First-principles data

SrMgSi$_{2}$P$_{4}$ in No. 82
functional: r2SCAN
largest Pockels coefficient: 1.27 pm/V
largest n3r: 34.3 pm/V
largest n3r over the permittivity along the field: 2.29 pm/V

intermetallic Sc$_{6}$Mg$_{5}$In in No. 65
functional: r2SCAN
shear modulus: 34.1 GPa
Young's modulus: 84.9 GPa
Poisson ratio: 0.24
density: 3.05 g/cm³
hydrostatic bulk modulus: 55.3 GPa
universal anisotropy index: 3.6

AlSiAsO$_{5}$ in No. 15
functional: r2SCAN
magnetic moment: 0.00 μB/atom

gadolinium chromium iodide (GdCrI$_{6}$) in No. 5
functional: r2SCAN+U+rVV10
formation energy: -1.05 eV/atom

intermetallic Ni$_{14}$CuZn in No. 38
functional: r2SCAN
nearest neighbours (Ni–Ni): 2.45 Å
nearest neighbours (Cu–Zn): 2.47 Å
nearest neighbours (Ni–Zn): 2.47 Å

film of InGaP$_{2}$(001) [P$\bar{4}$m2] [zincblende (100)] on PtP$_{2}$(100) [Pa$\bar{3}$]
functional: r2SCAN+rVV10
shortest distance across: 2.22 Å

barium niobium oxide (BaNb$_{7}$O$_{9}$) in No. 123
functional: linear response in r2SCAN
electron-phonon coupling λ in r2SCAN: 0.30

intermetallic Ca$_{2}$YMg$_{9}$ in No. 166
functional: r2SCAN
unscreened plasma energy of free electrons: 4.21 eV
least unscreened plasma energy over polarisations: 4.16 eV
lowest plasmon: 10.39 eV
plasmonic quality −ε1/ε2 at 633 nm: 0.66
sunlight absorbed by an opaque piece: 27 %
daylight through a 10 nm film: 28 %

BaTe in P63/mmc
functional: HSE06
computed band gap: 2.01 eV

In$_{3}$AlP$_{2}$Sb$_{2}$ in No. 38, neutral antisite phosphorus on the antimony sublattice (next to 2 Al and 2 In), 32-atom simulation cell
functional: HSE06
mean outward shift of the defect site's first shell of neighbours: -0.191 Å
largest shift of a host atom: 0.193 Å

SrZnAsO in P-3m1
functional: r2SCAN
isochoric specific heat at 298 K: 0.372 J/(g K)

Cu2GaAlSe4 in I-42m
functional: r2SCAN
highest polar longitudinal frequency: 376 cm-1